First-principles data

We ran r²SCAN with HSE06 band edges on the point defect Fe(Mg) in Mg4Sb2O9 (space group P-3c1, trigonal) (site 4d at 1/3 2/3 0.31) and found that its photoluminescence linewidth at 300 K for recombination of a valence-band hole with the defect in charge state 0 is 0.64 eV.